DFT results

* glassy HfO2, Cl interstitial, averaged over sites, EF = E_VBM, relative to Cl2 molecules: hybrid DFT (HSE06) (remark: this method failed its lab check; a learned potential made the glass) formation energy in charge state +1 0.12 eV, formation energy in charge state 0 2.14 eV, formation energy in charge state -1 3.34 eV
* monoclinic HgSnS (space group P21/m): HSE06 + spin-orbit coupling equilibrium electron-hole pair density of the undoped crystal at room temperature 5.9e+19 per cm³, equilibrium electron-hole pair density of the undoped crystal at 600 K 8.2e+19 per cm³, equilibrium electron-hole pair density of the undoped crystal at 900 K 1.2e+20 per cm³
* monoclinic La2NiInO6 (space group P21/c): r²SCAN+U dE_g/dP -12.9 meV/GPa, theoretical bandgap volume deformation potential αV 1.86 eV, theoretical direct band gap deformation potential ∂Eg,dir/∂ln V 0.61 eV, normalized volume derivative of the magnetic moment, (V/M)(dM/dV) 1.50, modulus of hydrostatic compression 144 GPa
* tetragonal MnV2O4 (space group I41/a): r²SCAN+U ab-plane effective electron mass 15 mₑ
* tetragonal La2MgAl7 (space group P-4m2): DFT (r2SCAN) interband ε2 at 3 eV 18, interband ε2 at 5 eV 6.2
* monoclinic Ag2In2SeS3 (space group C2), Se 3d core level, reference: 2H-NbSe2, in space group 194: DFT (r2SCAN) VBM-referenced binding energy (BE) 53.65 eV, core-level ΔEb 0.55 eV, initial-state CLS -0.06 eV, screening correction to the initial-state core-level shift 0.60 eV
* glassy germanium-sulfur (15 at.% Ge and 85 at.% S): r²SCAN+rVV10 (remark: a learned potential made the glass) cv (harmonic, 500 K) 0.621 kJ/(kg K), cv (harmonic, 600 K) 0.630 kJ/(kg K)
* AlMoO(PO4)2 (space group P4/ncc): r²SCAN+U dν/dP of the highest-wavenumber mode -4.7 cm-1/GPa, −∂ln ν/∂ln V for the topmost phonon mode -0.12, bulk modulus 32 GPa
* tetragonal PZT 50/50 (space group I4mm), Ti 2p core level, reference: titanium, in space group 194: DFT (r2SCAN) VBM-referenced binding energy (BE) 455.63 eV, core-level ΔEb 1.83 eV, initial-state CLS 0.10 eV, screening correction to the initial-state core-level shift 1.73 eV
* β-silicon nitride, Si-site vacancy, in the growth regime where the defect forms most readily: r²SCAN with HSE06 band edges formation energy (charge +3, Fermi level at VBM) 7.01 eV, formation energy (charge +2, Fermi level at VBM) 7.62 eV, formation energy (charge +1, Fermi level at VBM) 8.64 eV, formation energy (charge 0, Fermi level at VBM) 9.91 eV, formation energy (charge -3, Fermi level at VBM) 15.94 eV, formation energy (charge -4, Fermi level at VBM) 19.53 eV
* (101) tetragonal CaNi2Ge2 surface (space group I4/mmm), outermost layer a half-occupied layer of Ca, subsurface Ni: DFT (r2SCAN) surface energy 1.30 J/m²
* YBi(PO4)2 (space group I-4m2), interstitial Bi: r²SCAN with HSE06 band edges (remark: further charges may be stable) E(+3/+2) - E_VBM 2.91 eV, E_CBM - E(+3/+2) 3.34 eV, E(+2/+1) - E_VBM 3.19 eV, E_CBM - E(+2/+1) 3.05 eV, E(+1/0) - E_VBM 3.97 eV, E_CBM - E(+1/0) 2.27 eV
* orthorhombic Dy3NS3 (space group Pnma): DFT (r2SCAN) density of states effective mass for electrons 0.63 mₑ, effective density of states at the conduction band edge at room temperature 1.3e+19 per cm³, splitting between the lowest and second-lowest conduction bands 0.28 eV, mh* 1.4 mₑ, mh* (DOS) 1.8 mₑ, hole effective density of states (Nv) at room temperature 6.3e+19 per cm³
* Ti2V2Pd (space group I4/mmm): DFT (r2SCAN) unscreened Drude plasma energy 4.10 eV, lowest bare plasma energy over all polarisations 2.57 eV, lowest volume plasmon energy Ep 10.95 eV, plasmonic quality factor −ε1/ε2 at 633 nm 0.25, fraction of incident sunlight absorbed by an opaque specimen 36 %, visible light transmittance of a 10 nm film 21 %
* TiTa2C3 (space group Immm): DFT (r2SCAN) size of the Ta NMR quadrupolar coupling CQ 125 MHz, Ta NQR frequency ν_NQR (highest line) 24.1 MHz
* orthorhombic SrMgAl2 (space group Cmcm): DFT (r2SCAN) reflectance at 450 nm 63 %, reflectance at 550 nm 59 %, reflectance at 633 nm 61 %, reflectance at 650 nm 62 %